| formula | space group | theory | result |
|---|---|---|---|
| InSbSeTe2 | R3m | LDA | volume of the conventional unit cell (hexagonal axes) 418.1 Å³; number of atoms in the cell 15 |
| Sb2AlP3 | P-6m2 | MACE-MPA-0 (machine-learned potential) | cell volume 153.3 Å³; number of atoms in the cell 6 |
| Nd2CoMnO6 | C2/c | r²SCAN+U | unit-cell volume 917.6 Å³; number of formula units Z 8 |
| BaHfS3 | P4/mbm | r2SCAN | volume of the conventional unit cell 246.8 Å³; number of atoms in the cell 10; volume per atom 24.68 Å³ |
| In2O | Pn-3m | PBE | cell volume V (6 atoms) 140.8 Å³ |
| NiPTe | P3m1 | r²SCAN+rVV10 | unit cell volume 54.35 Å³; number of formula units Z 1; volume per atom 18.12 Å³ |
| Cs2TcFCl5 | I4mm | r²SCAN+SOC | unit-cell volume (18 atoms) 532.7 Å³ |
| Sb4As2Te3 | R-3m | r²SCAN+D4 | cell volume V (hexagonal axes) 825.9 Å³; number of formula units Z 3 |